DFT results

Within AM05, orthorhombic Mg2LaYSc2Pt4 (C222) is found to have a calculated VBM–CBM gap of 0.00 eV.
Zr2Ti2GeSi (P4mm) (+2% biaxial strain in the (001) plane, other dimensions held) was studied in HSE06, where its calculated VBM–CBM gap equals 0.00 eV.